Simulation summary

Formula, Space group, System, Theory, Result, experiment
Ba2Cu2US5, C2/m, -, DFT-r2SCAN, electric field gradient Vzz at Ba -5.59 ×10²¹ V/m²; EFG asymmetry parameter η at the Ba site 0.84; modulus of the barium nuclear quadrupole coupling e²Qq/h 31.9 MHz; highest Ba NQR frequency 17.7 MHz; electric field gradient Vzz at Cu 2.20 ×10²¹ V/m²; EFG asymmetry parameter η at the Cu site 0.51, -
La2CuRuO6, P-1, -, r2SCAN+U, largest sphere-integrated spin magnetic moment 1.16 μB, -
BaZnSnS4, Fdd2, -, r2SCAN+rVV10, rigidity modulus 18.9 GPa; elastic modulus (E) 48.7 GPa; Poisson ratio 0.29; D_calc 4.03 g/cm³; bulk modulus under hydrostatic loading 37.9 GPa; universal anisotropy index (5G_V/GR + KV/KR − 6) 0.43, "density = 4.019 g/cm³ (orthorhombic, calculated from X-ray cell)"
ordered Cd0.25Zn0.75Te, P-43m, "neutral Zn monovacancy, zinc chemical potential at its upper limit", r2SCAN+rVV10, ΔEf without atomic relaxation 2.80 eV; change in net magnetisation 0.0 μB, -